{"compound": "AuFe4InSe8", "space_group": "F-43m", "method": "GGA-PBEsol", "unit cell volume (Z = 4) [Å³]": 1076, "volume per atom [Å³]": 19.22}
{"compound": "GaHg3Sr", "space_group": "I4mm", "method": "r²SCAN", "unit cell volume (10 atoms) [Å³]": 255.9, "volume per atom [Å³]": 25.59}
{"compound": "Ca6GaInO2", "space_group": "Fm-3m", "method": "vdW-DF-C09", "unit cell volume [Å³]": 871.6, "number of formula units Z": 4}
{"compound": "TaHfSi", "space_group": "Fmmm", "method": "GGA-PBEsol", "unit cell volume [Å³]": 403.2, "number of formula units Z": 8}
{"compound": "Sn2Se", "space_group": "P63/mmc", "method": "optB88-vdW", "unit cell volume [Å³]": 173.8, "number of atoms in the cell": 6, "volume per atom [Å³]": 28.96}
{"compound": "CsF4", "space_group": "I-42d", "method": "r²SCAN", "unit cell volume [Å³]": 809.2, "number of atoms in the cell": 40, "volume per atom [Å³]": 20.23}
{"compound": "F15LiTiV2", "space_group": "P21", "method": "r²SCAN+U+rVV10", "unit cell volume [Å³]": 448.0, "number of atoms in the cell": 38}
{"compound": "AuIrTi6", "space_group": "Pm-3", "method": "PET-MAD-S 1.6 (machine-learned potential)", "unit cell volume (8 atoms) [Å³]": 129.2}
{"compound": "BrCl3Cs2I2Pb2", "space_group": "Pmmm", "method": "DFT-LDA", "unit cell volume (10 atoms) [Å³]": 387.3}
{"compound": "CCdN2", "space_group": "I-42d", "method": "r²SCAN", "unit cell volume [Å³]": 534.7, "number of formula units Z": 8}
{"compound": "GeMn2V", "space_group": "Fm-3m", "method": "r²SCAN+rVV10", "unit cell volume (16 atoms) [Å³]": 219.8}
{"compound": "Ni6SnZn", "space_group": "P-6m2", "method": "GGA-PBEsol", "unit cell volume [Å³]": 93.86, "number of formula units Z": 1}
{"compound": "SrAl4", "space_group": "I4/mmm", "method": "r²SCAN+rVV10", "unit cell volume [Å³]": 220.8, "number of atoms in the cell": 10, "volume per atom [Å³]": 22.08}
{"compound": "CaO6Zn5", "space_group": "P-4m2", "method": "rigid-ion Morse (force field)", "unit cell volume [Å³]": 151.0, "number of formula units Z": 1}
{"compound": "antifluorite Na2Se", "method": "r²SCAN", "unit cell volume [Å³]": 311.2, "number of formula units Z": 4, "volume per atom [Å³]": 25.93}
{"compound": "Ge5SSe2Te2", "space_group": "R-3m", "method": "r²SCAN", "unit cell volume (hexagonal axes) [Å³]": 701.2, "number of formula units Z": 3}
{"compound": "F6LiTl3", "space_group": "R-3m", "method": "r²SCAN", "unit cell volume (hexagonal axes, Z = 6) [Å³]": 960.0}
{"compound": "B2 PdAl", "space_group": "Pm-3m", "method": "PET-OMATPES (a learned potential that was trained on r²SCAN), at its own relaxed structure and not DFT's", "unit cell volume [Å³]": 28.42, "number of formula units Z": 1}
{"compound": "AuFRaS", "space_group": "P4/nmm", "method": "GGA-PBEsol", "unit cell volume [Å³]": 170.1, "number of formula units Z": 2}
{"compound": "YZr4TiGe4", "space_group": "P4/m", "method": "GGA-PBEsol", "unit cell volume (10 atoms) [Å³]": 190.5, "volume per atom [Å³]": 19.05}
{"compound": "HfN2W", "space_group": "P-6m2", "method": "SevenNet-0 (machine-learned potential)", "unit cell volume (4 atoms) [Å³]": 41.33}
{"compound": "Hf3NiGe2", "space_group": "Pnma", "method": "r²SCAN+rVV10", "unit cell volume [Å³]": 419.2, "number of atoms in the cell": 24}
{"compound": "chalcopyrite CuInTe2", "method": "HISS", "unit cell volume [Å³]": 482.9, "number of formula units Z": 4}
{"compound": "Os3SiU2", "space_group": "P63/mmc", "method": "r²SCAN", "unit cell volume [Å³]": 203.0, "number of formula units Z": 2}